DFT results

formula & symmetry & case & functional & remark & result \\
\hline
wurtzite beryllium oxide & - & F dopant on an O site & r2SCAN with HSE06 band edges & further charges may be stable & zero-phonon line (ZPL) for hole capture at q = -1 7.56 eV; relaxation energy E$_{rel}$ (hole capture, initial charge -1) 2.52 eV; avg. phonon energy (h⁺ capture at q = -1) 92 meV; lower bound on the Huang–Rhys factor S for hole capture in charge state -1 27.4; classical nonradiative hole-trapping barrier (defect charge -1 before capture) 2.52 eV; luminescence band maximum for radiative capture of a hole by the defect with charge -1 5.04 eV \\
Sr2P2S6 & P21/c & Br on S's site, site 4e at 0.36 0.5 0.26 & r2SCAN with HSE06 band edges & - & ZPL energy for electron capture by the +1 charge state 2.14 eV; relaxation energy for electron capture in charge state +1 1.18 eV; average phonon energy ⟨ħω⟩ for electron trapping at a defect of charge +1 27 meV; lower-bound estimate of the Huang–Rhys parameter S for electron trapping in charge state +1 44.3; classical nonradiative multiphonon (NMP) barrier for electron capture in charge state +1 0.20 eV; luminescence band maximum for radiative capture of an electron by the defect with charge +1 0.96 eV \\
melilite-type Ba$_2$Ge$_2$MgO$_7$ & - & F dopant on an O site, site 4e at 0.36 0.86 0.73 & r2SCAN with HSE06 band edges & - & zero-phonon line (ZPL) for hole capture at q = -1 3.71 eV; relaxation energy E$_{rel}$ (hole capture, initial charge -1) 1.43 eV; avg. phonon energy (h⁺ capture at q = -1) 52 meV; lower bound on the Huang–Rhys factor S for hole capture in charge state -1 27.5; classical nonradiative hole-trapping barrier (defect charge -1 before capture) 0.90 eV; luminescence band maximum for radiative capture of a hole by the defect with charge -1 2.28 eV \\
witherite (barium carbonate) & - & K dopant on a Ba site & r2SCAN with HSE06 band edges & further charges may be stable & ZPL energy for electron capture by the 0 charge state 4.68 eV; relaxation energy for electron capture in charge state 0 1.10 eV; average phonon energy ⟨ħω⟩ for electron trapping at a defect of charge 0 65 meV; lower-bound estimate of the Huang–Rhys parameter S for electron trapping in charge state 0 16.8; classical nonradiative multiphonon (NMP) barrier for electron capture in charge state 0 2.92 eV; luminescence band maximum for radiative capture of an electron by the defect with charge 0 3.58 eV \\
As$_2$MgSr$_2$ & Cmc2$_1$, orthorhombic & C dopant on an As site, site 4a at 0 0.17 0.73 & r2SCAN+rVV10 with HSE06 band edges & - & ZPL energy for electron capture by the 0 charge state 1.09 eV; relaxation energy for electron capture in charge state 0 0.39 eV; average phonon energy ⟨ħω⟩ for electron trapping at a defect of charge 0 22 meV; lower-bound estimate of the Huang–Rhys parameter S for electron trapping in charge state 0 17.6; classical nonradiative multiphonon (NMP) barrier for electron capture in charge state 0 0.31 eV; luminescence band maximum for radiative capture of an electron by the defect with charge 0 0.70 eV \\
rutile germanium dioxide & P4$_2$/mnm, tetragonal & Mn dopant on a Ge site & r2SCAN with HSE06 band edges & - & zero-phonon line (ZPL) for hole capture at q = -1 3.20 eV; relaxation energy E$_{rel}$ (hole capture, initial charge -1) 0.97 eV; avg. phonon energy (h⁺ capture at q = -1) 88 meV; lower bound on the Huang–Rhys factor S for hole capture in charge state -1 11.0; luminescence band maximum for radiative capture of a hole by the defect with charge -1 2.23 eV \\
arsenic triselenide & P$\bar{1}$, triclinic & H in an interstitial position & r2SCAN+rVV10 with HSE06 band edges & - & ZPL energy for electron capture by the 0 charge state 1.14 eV; relaxation energy for electron capture in charge state 0 1.07 eV \\
N$_{10}$Si$_7$Sr & Pc, monoclinic & Al dopant on a Si site, site 2a at 0.1 0.38 0.36 & r2SCAN with HSE06 band edges & further charges may be stable & ZPL energy for electron capture by the 0 charge state 4.03 eV; relaxation energy for electron capture in charge state 0 1.02 eV; average phonon energy ⟨ħω⟩ for electron trapping at a defect of charge 0 72 meV; classical nonradiative multiphonon (NMP) barrier for electron capture in charge state 0 2.21 eV; luminescence band maximum for radiative capture of an electron by the defect with charge 0 3.01 eV; luminescence band width at 300 K for capture of an electron by the defect with charge 0 0.68 eV \\
GaAl2As3 & Cc & O on As's site, site 4a at 0.37 0.25 0.63 & r2SCAN with HSE06 band edges & further charges may be stable & zero-phonon line (ZPL) for hole capture at q = -1 1.17 eV; relaxation energy E$_{rel}$ (hole capture, initial charge -1) 0.71 eV; avg. phonon energy (h⁺ capture at q = -1) 19 meV; lower bound on the Huang–Rhys factor S for hole capture in charge state -1 37.7; classical nonradiative hole-trapping barrier (defect charge -1 before capture) 0.08 eV; luminescence band maximum for radiative capture of a hole by the defect with charge -1 0.46 eV \\
La$_2$MgNiO$_6$ & R$\bar{3}$, rhombohedral & O vacancy & r2SCAN with HSE06 band edges & further charges may be stable & ZPL energy for electron capture by the +2 charge state 1.63 eV; relaxation energy for electron capture in charge state +2 0.63 eV; average phonon energy ⟨ħω⟩ for electron trapping at a defect of charge +2 66 meV; lower-bound estimate of the Huang–Rhys parameter S for electron trapping in charge state +2 9.5; classical nonradiative multiphonon (NMP) barrier for electron capture in charge state +2 0.40 eV; luminescence band maximum for radiative capture of an electron by the defect with charge +2 1.00 eV \\
Al$_4$B$_6$O$_{15}$ & R3, rhombohedral & N dopant on an O site, site 9b at 0.15 0.12 0.86 & r2SCAN with HSE06 band edges & further charges may be stable & ZPL energy for electron capture by the 0 charge state 4.35 eV; relaxation energy for electron capture in charge state 0 1.36 eV; average phonon energy ⟨ħω⟩ for electron trapping at a defect of charge 0 118 meV; lower-bound estimate of the Huang–Rhys parameter S for electron trapping in charge state 0 11.5; classical nonradiative multiphonon (NMP) barrier for electron capture in charge state 0 1.65 eV; luminescence band maximum for radiative capture of an electron by the defect with charge 0 2.99 eV \\
K2NiF4-type calcium orthogermanate & - & native Ge interstitial & r2SCAN with HSE06 band edges & - & zero-phonon line (ZPL) for hole capture at q = -1 3.57 eV; relaxation energy E$_{rel}$ (hole capture, initial charge -1) 1.34 eV; avg. phonon energy (h⁺ capture at q = -1) 48 meV; lower bound on the Huang–Rhys factor S for hole capture in charge state -1 27.9; classical nonradiative hole-trapping barrier (defect charge -1 before capture) 0.93 eV; luminescence band maximum for radiative capture of a hole by the defect with charge -1 2.23 eV \\
O$_6$ScY$_3$ & Cmc2$_1$, orthorhombic & Y vacancy, site 8b at 0.2 0.39 0.05 & r2SCAN with HSE06 band edges & - & ZPL energy for electron capture by the -1 charge state 3.30 eV; relaxation energy for electron capture in charge state -1 3.45 eV \\
As$_2$CaZn$_2$ & P$\bar{3}$m1, trigonal & Yb dopant on a Ca site & r2SCAN with HSE06 band edges & - & ZPL energy for electron capture by the +1 charge state 0.47 eV; relaxation energy for electron capture in charge state +1 0.08 eV; luminescence band maximum for radiative capture of an electron by the defect with charge +1 0.38 eV; luminescence band width at 300 K for capture of an electron by the defect with charge +1 0.16 eV \\
pseudowollastonite-type BaGeO3 & C2/c & N on O's site, site 8f at 0.11 0.31 0.75 & r2SCAN with HSE06 band edges & further charges may be stable & ZPL energy for electron capture by the 0 charge state 3.06 eV; relaxation energy for electron capture in charge state 0 1.12 eV; average phonon energy ⟨ħω⟩ for electron trapping at a defect of charge 0 58 meV; lower-bound estimate of the Huang–Rhys parameter S for electron trapping in charge state 0 19.3; classical nonradiative multiphonon (NMP) barrier for electron capture in charge state 0 0.85 eV; luminescence band maximum for radiative capture of an electron by the defect with charge 0 1.94 eV \\
CaGeSiO5 & C2/c & Fe on Ge's site & r2SCAN with HSE06 band edges & further charges may be stable & ZPL energy for electron capture by the 0 charge state 3.25 eV; relaxation energy for electron capture in charge state 0 1.05 eV; average phonon energy ⟨ħω⟩ for electron trapping at a defect of charge 0 97 meV; lower-bound estimate of the Huang–Rhys parameter S for electron trapping in charge state 0 10.8; classical nonradiative multiphonon (NMP) barrier for electron capture in charge state 0 1.16 eV; luminescence band maximum for radiative capture of an electron by the defect with charge 0 2.20 eV \\